{"formula": "hexagonal NbSe2", "sg": "P63/mmc, no. 194", "xc": "rev-vdW-DF2", "density of states within about 0.4 eV of the Fermi level [states/eV per atom]": 0.623}
{"formula": "HfRh4Ga3", "sg": "P4/mmm", "xc": "r²SCAN", "elastic constant (C11) [GPa]": 295, "elastic constant (C12) [GPa]": 150, "elastic constant (C13) [GPa]": 183, "elastic constant (C33) [GPa]": 252, "elastic constant (C44) [GPa]": 81.4, "elastic constant (C66) [GPa]": 116}
{"formula": "tetragonal CaIrSn", "sg": "P4/nmm, no. 129", "xc": "r²SCAN", "wavelength (dip in reflectance) [nm]": 440, "reflectance (dip in reflectance) [%]": 38}
{"formula": "BaPbSiS4", "sg": "P21/m", "xc": "r²SCAN+rVV10", "calculated band gap [eV]": 2.91}